Simulation summary

| Formula | Symmetry | Functional | Result |
|---|---|---|---|
| orthorhombic Sr(OH)2 | Cmc21 | r2SCAN+rVV10 | unit cell volume (20 atoms) 234.6 Å³ |
| TaMoVCrC2 | P4mm | r2SCAN meta-GGA | cell volume 68.65 Å³; number of formula units Z 1 |
| cubic Sc31TaAg32 | Im-3m | GGA-PBEsol | cell volume (128 atoms) 2467 Å³ |
| CsCl-type RuSi | Pm-3m | GGA-PBE | volume of the unit cell (Z = 1) 25.29 Å³ |
| tetragonal Ti4PdCu | P4/mmm | r2SCAN meta-GGA | volume of the conventional unit cell (Z = 1) 93.86 Å³ |
| LaPd4Ge2 | P42/mnm | r2SCAN meta-GGA | conventional cell volume (14 atoms) 248.2 Å³ |
| tetragonal ScAg2Si2 | I4/mmm | GGA-PBEsol | unit cell volume 169.9 Å³; number of atoms in the cell 10; volume per atom 16.99 Å³ |
| orthorhombic BaAg2SiS3Se | Cmm2 | GGA-PBEsol | cell volume (32 atoms) 732.9 Å³ |